Simulation summary

CuS2 (Pnnm) | DFT (PBEsol) | coherence length without defects 1571 nm | product of λ and the phonons' mean square energy 218 meV² | London penetration depth without defects 46 nm | logarithmic mean energy of the phonons that couple 18.2 meV